Calculations on holes in SnNb2O6 (R3) with HSE06 + spin-orbit coupling yield a Seebeck coefficient at 300 K (doping 1e+18 per cm³) of 728 μV/K, a Seebeck coefficient at 300 K (doping 1e+19 per cm³) of 529 μV/K, a Seebeck coefficient at 300 K (doping 1e+20 per cm³) of 332 μV/K and a Seebeck coefficient at 300 K (doping 1e+21 per cm³) of 130 μV/K.

Calculations on the amorphous Sm0.6Ga0.4O1.5/4H-SiC insulator-semiconductor interface with DFT (r2SCAN) (remark: a learned potential made the glass) yield an insulator density of 6.316 g/cm³ and an insulator's optical permittivity of 3.678.

With DFT (r2SCAN), we obtain for HfRh2Ir (P4/mmm) an absorption of a small sphere in water (400 to 700 nm) of 12 μm²/μm³ and an absorption of a small sphere in water (700 to 1350 nm) of 3.7 μm²/μm³.

With DFT (r2SCAN), we obtain for La2Pd3InAl4 (P-4m2) a nearest neighbours (Pd–Al) of 2.49 Å, a nearest neighbours (In–Al) of 2.70 Å and a nearest neighbours (La–Al) of 3.32 Å.

With r2SCAN+rVV10 shifted to the HSE06 gap, we obtain for BrPSe2Sr4 (P2/m, no. 10) a calculated onset above band gap of 0.24 eV, an onset of direct absorption at 10 per μm of 2.81 eV, a direct absorption at 589 nm of 1.7 per μm and an efficiency of an ideal solar cell 0.5 μm thick by direct absorption of 24.1 %.

With DFT-PBEsol, we obtain for Bi2Cs2NbO12RbV2 (C2/c, no. 15) a formation energy of -2.2 eV per atom.

With DFT (r2SCAN), we obtain for Cu2MnIn (Fm-3m) a nearest neighbours (Cu–In) of 2.67 Å and a nearest neighbours (Cu–Mn) of 2.67 Å.

Calculations on BrHg2Se2 (P-1, no. 2) with r2SCAN+rVV10 yield a formation energy of -0.3 eV per atom.

With DFT (r2SCAN), we obtain for Ni4PtCu (Cmmm) a plasma frequency of 5.43 eV, a rms Fermi velocity of 3.13 ×10⁵ m/s, a resistivity times mean free path of 7.69 ×10⁻¹⁶ Ω m², a lowest plasma frequency of 5.16 eV, a highest plasma frequency of 5.57 eV and a resistivity times mean free path along best axis of 7.43 ×10⁻¹⁶ Ω m².

With r2SCAN+rVV10, we obtain for glassy SiAlON (20.5 at.% Si, 18.1 at.% Al, 47.9 at.% O and 13.5 at.% N) (remark: a learned potential made the glass) a harmonic heat capacity (100 K) of 0.227 J/(g K), a harmonic heat capacity (150 K) of 0.389 J/(g K), a harmonic heat capacity (200 K) of 0.531 J/(g K), a harmonic heat capacity (250 K) of 0.650 J/(g K), a harmonic heat capacity (300 K) of 0.749 J/(g K) and a harmonic heat capacity (400 K) of 0.893 J/(g K).

With r2SCAN+rVV10, we obtain for the (210) surface of Cs2(NO3)Br (Pnma) (remark: perhaps lowered by a distortion) a surface energy of 0.3 J/m².

With DFT (r2SCAN), we obtain for AlCo2Ho2 (Immm, no. 71) a volume of 18 Å³ per atom.

Calculations on Li2O3Pt (C2/m, no. 12) with DFT (r2SCAN) yield a shear modulus of 57.2 GPa, a Young's modulus of 148 GPa, a Poisson ratio of 0.29, a density of 7.67 g/cm³, a hydrostatic bulk modulus of 115 GPa and a universal anisotropy index of 0.45.

With r2SCAN+rVV10, we obtain for amorphous As11Sb10Se79 (remark: a learned potential made the glass) a static dielectric constant of 14.4.

With DFT (r2SCAN), we obtain for a (11-23) slab of Cs2GeO12Te3 (R-3m, no. 166) (remark: may be polar) a surface energy of 1.1 J/m².

Calculations on CoMn2NZn (P4/mmm, no. 123) with DFT (r2SCAN) yield a mean Bader charge (Mn) of 0.80 e, a mean Bader charge (Co) of 0.26 e, a mean Bader charge (Zn) of -0.30 e and a mean Bader charge (N) of -1.56 e.

With r2SCAN+rVV10, we obtain for GdGeKS4 (P21, no. 4) (calculated at 600 K) a frequency below which heat is carried in 100 nm grains (50%) of 35 cm-1 and a frequency below which heat is carried in 100 nm grains (90%) of 129 cm-1.

With DFT (r2SCAN), we obtain for CuF6Sr2 (Cmce, no. 64) a percent change of axes for 1 percent of volume (a) of 0.22, a percent change of axes for 1 percent of volume (b) of 0.39 and a percent change of axes for 1 percent of volume (c) of 0.39.

With r2SCAN+rVV10, we obtain for KPuS2 (R-3m, no. 166) an electron mass (in the ab plane) of 7.5 m_e.

Calculations on CdMgS4Zn2 (I-42m, no. 121) with DFT (r2SCAN) (remark: signs depend on the cell's orientation) yield a Pockels coefficient (r63) of -1.84 pm/V and a Pockels coefficient (r41) of -1.69 pm/V.

Calculations on Bi2CaO4 (C2/c, no. 15) with DFT (r2SCAN) yield a bulk over shear modulus of 1.49, a longitudinal sound speed of 2.92 km/s, a transverse sound speed of 1.73 km/s, a mean sound speed of 1.92 km/s, a Debye temperature of 220 K and a minimum lattice thermal conductivity of 0.52 W/(m K).

With DFT (r2SCAN), we obtain for CaGe2MnNi (I-4m2, no. 119) a largest spin moment within a sphere of 3.44 μB.

With DFT (r2SCAN), we obtain for PdPt3Ti2 (Cmmm, no. 65) an interband ε2 (0.5 eV) of 50, an interband ε2 (0.75 eV) of 34, an interband ε2 (1 eV) of 36, an interband ε2 (1.25 eV) of 43, an interband ε2 (1.5 eV) of 36 and an interband ε2 (2 eV) of 28.

Calculations on V_H⁰ (site 2 of 5) in F4H5InNO (P-1, no. 2) (24-site supercell) with DFT-PBEsol yield a net spin moment of the cell of 1 μB and a largest spin moment on one atom of 0.682 μB.